Task: estimate the DFT-r2SCAN result for Na2HfSi2O7 [P-1].
Answer: single-crystal elastic constant C11 168 GPa, single-crystal elastic constant C12 52.5 GPa, single-crystal elastic constant C13 25.4 GPa, single-crystal elastic constant C22 134 GPa, single-crystal elastic constant C23 38.0 GPa and single-crystal elastic constant C33 166 GPa

Q: What does r2SCAN+rVV10 give for BaAs2Se4 [Cc]?
A: The single-crystal elastic constant C11 is 24.3 GPa, the single-crystal elastic constant C12 is 11.6 GPa, the single-crystal elastic constant C13 is 22.1 GPa, the single-crystal elastic constant C22 is 48.4 GPa, the single-crystal elastic constant C23 is 22.1 GPa and the single-crystal elastic constant C33 is 53.0 GPa.

Task: estimate the DFT-r2SCAN result for Nd3BeCrS7 [P63].
Answer: single-crystal elastic constant C11 108 GPa, single-crystal elastic constant C12 30.3 GPa, single-crystal elastic constant C13 43.7 GPa, single-crystal elastic constant C33 103 GPa and single-crystal elastic constant C44 40.7 GPa

Q: What does r2SCAN+U give for CoRhF6 [P-1]?
A: The single-crystal elastic constant C24 is 20.1 GPa, the single-crystal elastic constant C25 is 1.5 GPa, the single-crystal elastic constant C26 is 0.2 GPa, the single-crystal elastic constant C34 is 0.7 GPa, the single-crystal elastic constant C35 is -2.8 GPa and the single-crystal elastic constant C36 is 3.2 GPa.

Q: What does r2SCAN+rVV10 and r2SCAN give for MgInAlSe4 [I-4]?
A: The single-crystal elastic constant C11 is 50.1 GPa, the single-crystal elastic constant C12 is 23.2 GPa, the single-crystal elastic constant C13 is 32.2 GPa, the single-crystal elastic constant C33 is 49.6 GPa, the single-crystal elastic constant C44 is 28.2 GPa and the single-crystal elastic constant C66 is 21.9 GPa.

Task: estimate the DFT-r2SCAN result for Sc6CuZn5 [Cmmm].
Answer: single-crystal elastic constant C44 70.2 GPa, single-crystal elastic constant C55 71.5 GPa and single-crystal elastic constant C66 28.0 GPa

Task: estimate the DFT-r2SCAN result for Y3Ru2Pt [P4/mmm].
Answer: single-crystal elastic constant C11 213 GPa, single-crystal elastic constant C12 76.3 GPa, single-crystal elastic constant C13 76.2 GPa, single-crystal elastic constant C33 206 GPa, single-crystal elastic constant C44 42.0 GPa and single-crystal elastic constant C66 45.4 GPa

Q: What does DFT-r2SCAN give for Ta5Pd [Cmmm]?
A: The single-crystal elastic constant C44 is 80.0 GPa, the single-crystal elastic constant C55 is 62.0 GPa and the single-crystal elastic constant C66 is 67.5 GPa.